First-principles data

crystal; space group; system; method; remark; result; measured
1L-MgAl2S4/1L-ZrSe3; -; -; r2SCAN+rVV10 with HSE06 band edges; this method failed a lab check: barrier for holes; hole barrier from the lower sheet into the upper 0.153 eV; -
TiNpMnO6; P-31c; -; r2SCAN+U; -; "effective density of valence states at 300 K 5.4e+20 per cm³; distance to the next valence band of its spin 0.00 eV; distance to the valence top of the other spin 0.78 eV"; -
Cmcm TlI(010) on P-31m SrSb2O6(10-11); -; -; r2SCAN+rVV10 with HSE06 band edges; -; "valence offset (film less substrate) 2.89 eV; conduction offset (film less substrate) 0.287 eV"; -
Zn5Rh6Si; Immm; (0 1 1) facet, top layer Zn, then Rh, Zn and Rh; DFT-r2SCAN; -; work function 4.26 eV; -
P63/mmc Mg(0001)/P-4m2 Si3Ge(112) [diamond structure (110)] stack; -; -; r2SCAN+rVV10 with HSE06 band edges; this method failed a lab check: a barrier's change between two metals on one substrate; "electron barrier 0.344 eV; hole barrier 0.481 eV"; -
Be2ZnTe3; Cc; -; DFT-r2SCAN; -; "nearest neighbours (Be–Te) 2.44 Å; nearest neighbours (Zn–Te) 2.62 Å"; -
InPbTlBr6; P-31c; -; r2SCAN+rVV10; -; "quadrupole coupling size (In) 8.10 MHz; highest NQR line (In) 1.35 MHz; field gradient Vzz (Br) 21.4 ×10²¹ V/m²; field gradient's asymmetry (Br) 0.92; quadrupole coupling size (Br) 160 MHz; highest NQR line (Br) 90.4 MHz"; -
NpRhNa2Se4; P2/m; -; DFT-HSE06; -; computed band gap 0.72 eV; -
MnFe2SnC; C2/m; -; DFT-r2SCAN; -; "electrons per atom (filled shells, Sn 5p) 3.1; band centre from the Fermi level (filled shells, Sn 5p) -4.09 eV; electrons per atom (filled shells, C 2p) 3.6; band centre from the Fermi level (filled shells, C 2p) -5.06 eV"; -
FeS; P42/mnm; -; r2SCAN+rVV10; -; energy of formation -0.49 eV per atom; FeS (α, P-62c): formation enthalpy = -23.9 kcal/mol (298 K)
CdSe; P63mc; Ni dopant on a Cd site, Wyckoff site 2a, x = 0, y = 0, z = 0; r2SCAN+rVV10 with HSE06 band edges; -; "unpaired electrons (charge +1) 3; unpaired electrons (charge 0) 2"; -
Cs2SrZn2Se4; C2/m; (010) surface, 8.5 Å film; DFT-r2SCAN; -; surface ionization energy 4.15 eV; -
SnZn4Ge4As6Te; F-43m; -; DFT-r2SCAN; -; net moment 0.00 μB per atom; -
Sb4S3; R-3m; -; r2SCAN+rVV10; -; states at Fermi level with spin-orbit coupling 0.09 per eV per atom; -
InAlGa4N6; R3; (11-20) biaxial strain, ε = +2%; SevenNet-0 (machine-learned potential); -; volume 12.5 Å³ per atom; -
In8PAs3Sb4; Pm; neutral As-on-In antisite (site 8 of 8), 32-atom supercell, elemental reference states; DFT-HSE06; doubtful: it includes the strain energy of another functional's geometry; defect formation energy 1.83 eV; -